Calculated properties

1. trigonal CaBr2O6 (space group P-3, no. 147): r²SCAN ρ 3.40 g/cc, energy above the lowest-energy combination of other phases 113 meV/atom, cohesive energy 3.10 eV atom⁻¹
2. orthorhombic AgKCsF5 (space group Pmmm, no. 47), 3/3 SL: PET-MAD-S 1.6 (machine-learned potential) mean atomic volume 20.1 Å^3/atom
3. monoclinic Y8P3S4 (space group C2/m, no. 12), neutral Va_P defect (site 2 of 2), 30 atoms per supercell, pure elements as reference: HSE06 (remark: doubtful: it includes the strain energy of another functional's geometry) formation enthalpy 3.96 eV
4. triclinic CrPd2O6 (space group P-1, no. 2), T = 600 K: r2SCAN+rVV10 median speed of heat-carrying phonons along the highest-κ direction 3.9 km s⁻¹, median phonon scattering time for heat-carrying modes in the direction of best heat conduction 3.1 ps
5. HfScB4 (space group P6/mmm), 1 + 1 superlattice: r²SCAN (remark: doubtful: two programs disagree under PBEsol) phonon-limited electrical resistivity ρc at 300 K 8.031 μΩ-cm
6. Sr3MnN3 (space group Cmcm): r²SCAN density of states effective mass for electrons 1.6 m_0, Nc at 300 K 5.3e+19 cm^-3, separation between the lowest conduction band and the next one of the same spin 0.49 eV, mh 1.3 m_0, DOS effective mass m*_DOS (holes) 2.6 m_0, effective valence band density of states (300 K) 1.1e+20 cm^-3
7. Sc2TiNi2 (space group Immm): r²SCAN real part of the dielectric function at 633 nm -5.7, imaginary part of the dielectric function at 633 nm 17
8. hexagonal GaCoZr (space group P-62m, no. 189): r²SCAN absolute ratio of negative- to positive-Grüneisen mode contributions to thermal expansion at 300 K, calculated with r²SCAN 0.00 %, mean linear thermal expansion coefficient at 300 K within the full quasi-harmonic approximation (r2SCAN) 10.5 ×10⁻⁶ K⁻¹
9. orthorhombic In2Pd2Y3 (space group Cmmm, no. 65): r²SCAN total magnetic moment per atom 0.02 μB per atom
10. monoclinic Mn2Ca11N10 (space group Cm, no. 8): r2SCAN and HSE06 static dielectric constant κ 18.7
11. monoclinic C6H8CaO7 (space group C2/m, no. 12): r2SCAN+rVV10 (remark: elastically unstable) single-crystal elastic constant C11 79.4 GPa, single-crystal elastic constant C12 28.0 GPa, single-crystal elastic constant C13 20.4 GPa, single-crystal elastic constant C22 87.9 GPa, single-crystal elastic constant C23 16.1 GPa, single-crystal elastic constant C33 34.3 GPa
12. rhombohedral chromium borate (space group R-3c, no. 167): r²SCAN B0 215 GPa
13. cubic Al8NiCu3 (space group Pm-3m, no. 221): HSE06 (remark: without LO-TO splitting) highest optical phonon frequency at Γ 327 1/cm
14. Ti5Ir4Ga (space group P4/mmm): r²SCAN g(EF) 0.97 per eV per atom
15. hexagonal ZrCaB4 (space group P6/mmm, no. 191): r²SCAN perceptual lightness L* 69, CIELAB red-green coordinate a* -5, b* value -3, CIE 1976 a,b chroma 6
16. VMnCoSi (space group F-43m): r²SCAN single-crystal elastic constant C11 342 GPa, single-crystal elastic constant C12 170 GPa, single-crystal elastic constant C44 157 GPa